At the r2SCAN level, SrTeSe$_{2}$ (Pm, No. 6) shows a powder d of 420 pm/V, a largest d with pump and harmonic polarised alike of 695 pm/V and a Miller ratio of 0.383 pm/V. According to r2SCAN, LiGaS2 (Pna21) has a powder d of 4.83 pm/V, a largest d with pump and harmonic polarised alike of 9.48 pm/V and a Miller ratio of 0.109 pm/V. According to r2SCAN, GaTe (R3m) has a powder d of 38.8 pm/V, a largest d with pump and harmonic polarised alike of 55.5 pm/V and a Miller ratio of 0.090 pm/V. At the r2SCAN level, Al$_{6}$MgO$_{10}$ (Cm, No. 8) shows a powder d of 0.04 pm/V, a largest d with pump and harmonic polarised alike of 0.08 pm/V and a Miller ratio of 0.005 pm/V. At the r2SCAN level, CdMg$_{3}$S$_{4}$ (P$\bar{4}$3m, No. 215) shows a powder d of 3.07 pm/V, a largest d with pump and harmonic polarised alike of 4.19 pm/V, a refractive index of 2.033 and a Miller ratio of 0.100 pm/V. At the r2SCAN level, In$_{5}$P$_{3}$S$_{3}$ (Pmm2, No. 25) shows a powder d of 30.7 pm/V, a largest d with pump and harmonic polarised alike of 47.0 pm/V and a Miller ratio of 0.128 pm/V. At the r2SCAN level, SrP$_{2}$F$_{12}$ (P$\bar{4}$m2, No. 115) shows a powder d of 0.23 pm/V, a largest d with pump and harmonic polarised alike of 0.32 pm/V and a Miller ratio of 0.411 pm/V. At the r2SCAN level, MgNbVO6 (P42nm) shows a powder d of 20.9 pm/V, a largest d with pump and harmonic polarised alike of 25.3 pm/V and a Miller ratio of 0.089 pm/V. At the r2SCAN level, AlAgSiS$_{4}$ (I$\bar{4}$, No. 82) shows a powder d of 7.68 pm/V, a largest d with pump and harmonic polarised alike of 10.5 pm/V and a Miller ratio of 0.125 pm/V.